DFT results

Task: estimate the r²SCAN result for a neutral H interstitial (H_i) in CdZnIn4O8 (cadmium zinc indium oxide) in R3m (calculated in a cell of 28 atoms).
Answer: maximum atomic displacement in the host lattice 0.411 Å